Computed values

Crystal; Symmetry; Method; Remark; Magnetic moment [μB/formula unit]
orthorhombic Co4La2AsP3; Amm2, #38; BLYP; another spin order may be lower; 2.52